DFT results

formula; space group; functional; result
Ba2Au5Ga2; #123; DFT (r2SCAN); "average QTAIM charge of Ba 1.38 e; average QTAIM charge of Au -0.72 e; average QTAIM charge of Ga 0.41 e"
Sc3Au2Sn3; P-62m; DFT (r2SCAN); D(EF) 0.55 per eV per atom
VCrPt6; #187; DFT (r2SCAN); "N(EF) with SOC 1.24 per eV per atom; binding energy per atom relative to free atoms (SOC included) 5.24 eV atom⁻¹"
ScSF; #129; hybrid DFT (HSE06); computed energy band gap 1.6 eV